DFT results

r2SCAN with HSE06 band edges predicts that a C_N center in Sr5Ti2N6 (space group C2/c) (8f (0.21, 0.1, 0.43)) has a trap level E_t − E_v (+1/0) of 0.31 eV, a trap depth E_c − E_t (+1/0) of 2.28 eV, a trap level E_t − E_v (0/−1) of 1.26 eV and a trap depth E_c − E_t (0/−1) of 1.33 eV.
r2SCAN with HSE06 band edges predicts that a N_i center in rutile titania has a trap level E_t − E_v (−1/−3) of 2.62 eV and a trap depth E_c − E_t (−1/−3) of 0.76 eV.